According to r2SCAN+U, triclinic Cr3Fe3Li4O16Sn2 (P1, triclinic) has a mean Bader charge (Li) of 0.89 e, a mean Bader charge (Fe) of 1.92 e, a mean Bader charge (Cr) of 1.99 e, a mean Bader charge (Sn) of 2.56 e and a mean Bader charge (O) of -1.28 e.
At the r²SCAN level, SrLaGe3 (Cmcm) shows a mean Bader charge (Sr) of 1.28 e, a mean Bader charge (La) of 1.48 e and a mean Bader charge (Ge) of -0.92 e.